CHGNet 0.3.0 (machine-learned potential) predicts that Bi2RuFeO6 (No. 123) has a unit cell volume (10 atoms) of 125.7 Å³. r²SCAN+U predicts that MgMo2O4 (No. 227) has a conventional cell volume of 677.6 Å³ and a number of formula units Z of 8. r²SCAN predicts that barium perrhenate (No. 146) has a volume of the conventional unit cell (hexagonal axes, 33 atoms) of 822.4 Å³ and a volume per atom of 24.92 Å³. MACE-MPA-0 (machine-learned potential) predicts that Au3PO4 (No. 215) has a unit cell volume (Z = 1) of 120.4 Å³ and a volume per atom of 15.04 Å³.